Simulation summary

formula	symmetry	method	result
orthorhombic V₂LaLiO₆	Cmmm, orthorhombic	DFT (r2SCAN)	cell volume (Z = 2) 222.0 Å³
tetragonal Ru₅W₄Ti	P4/mmm, tetragonal	PET-OMAD-S (machine-learned potential)	unit cell volume (10 atoms) 144.4 Å³
monoclinic Ga₃InAsPSb₂	Cm, monoclinic	SevenNet-0 (machine-learned potential)	volume of the conventional unit cell 438.0 Å³; number of formula units Z 2
Sc4ZnAuAg6	I4mm	PET-OMat-S (machine-learned potential)	unit cell volume 450.6 Å³; number of atoms in the cell 24
WSSe	P-6m2	DFT-LDA	unit cell volume (Z = 2) 109.5 Å³
GaP	-	PBE+D3	conventional cell volume (Z = 4) 167.4 Å³
monoclinic Zn₂Ge₃O₈	C2/m, monoclinic	DFT (PBEsol)	conventional cell volume (26 atoms) 270.8 Å³
CsK2Sc(PO4)2	P-3m1	DFT (r2SCAN)	unit cell volume 206.5 Å³; number of atoms in the cell 14; volume per atom 14.75 Å³